Computed values

formula	space group	theory	result
Al1 Cu1 Mg1	Fmmm	r2SCAN	E_hull 68 meV atom⁻¹; cohesive energy per atom 3.21 eV atom⁻¹; D(E_F) 0.25 per eV per atom; band-structure Sommerfeld coefficient γ_band 1.77 mJ/(mol K²); density 4.05 g/cm^3
Ag2 Cu3 Pd6	R-3m	r2SCAN	E_hull 33 meV atom⁻¹; cohesive energy per atom 3.88 eV atom⁻¹; D(E_F) 0.56 per eV per atom; band-structure Sommerfeld coefficient γ_band 14.4 mJ/(mol K²); density 10.9 g/cm^3
Ag6 Ca1 Ga4	P-6m2	r2SCAN	E_hull 67 meV atom⁻¹; cohesive energy per atom 2.91 eV atom⁻¹; D(E_F) 0.36 per eV per atom; band-structure Sommerfeld coefficient γ_band 9.2 mJ/(mol K²); density 7.81 g/cm^3
Cr1 Ni1 Te2	P21/c	r2SCAN+rVV10	E_hull 74 meV atom⁻¹; cohesive energy per atom 3.68 eV atom⁻¹; D(E_F) 0.28 per eV per atom; band-structure Sommerfeld coefficient γ_band 2.60 mJ/(mol K²); density 6.85 g/cm^3; formation energy with SOC -0.257 eV atom⁻¹